First-principles data

Formula; Space group; Theory; Remark; Result
hexagonal Lu2 O2 S1; P6_3/mmc; r2SCAN; -; total spin moment 0.00 μB/formula unit
orthorhombic Al3 Ge1 Ti2; Amm2; r2SCAN; -; total magnetic moment 0.00 μB/formula unit
orthorhombic Fe1 Mn2 Pt1 Zn4; Pmmm; PBEsol; another spin order may be lower; total spin moment per formula unit 8.41 μB
monoclinic Al1 Br1 S4 Sb2; C2/m; r2SCAN+D4; -; magnetic moment 0.00 μB/formula unit
tetragonal K2 Na1 O4 P1; I-42m; r2SCAN+rVV10; -; total magnetic moment per formula unit 0.00 μB
rhombohedral Nb2 Se8 Ta1 V1; R3m; r2SCAN+rVV10; the magnetic order is undecided; magnetic moment 3.56 μB per formula unit
monoclinic K1 Nb4 Pb2 Sn3 Ti8 Tl1; C2/m; r2SCAN+rVV10; -; total magnetic moment 0.00 μB per formula unit
tetragonal B1 Co2 Ga2 La1; P4/mmm; OFR2; -; magnetic moment per formula unit 1.63 μB
tetragonal Th2 Tl1; I4/mcm; r2SCAN; -; total magnetic moment 0.00 μB per formula unit
cubic Co1 Mn2 Rh1; Fm-3m; PBEsol; another spin order may be lower; magnetic moment per formula unit 8.06 μB
trigonal C5 Ta6 Te1; P-3m1; r2SCAN; -; magnetic moment per formula unit 0.00 μB
hexagonal Cu1 Ga1 U1; P6_3/mmc; PBEsol; other calculations of this phase find no net moment; total spin moment 2.52 μB/formula unit
rocksalt CrN; -; HSE06; not the ground state; total spin moment 3.00 μB per formula unit
tetragonal Al3 Co2 Pd3 Zn1; I4mm; r2SCAN; the magnetic order is undecided; magnetic moment 0.00 μB per formula unit
monoclinic Cl3 La3 O7 Si2; P2_1; r2SCAN; -; magnetic moment per formula unit 0.00 μB
rhombohedral La1 Sc3 Si3; R3c; r2SCAN; -; magnetic moment per formula unit 0.00 μB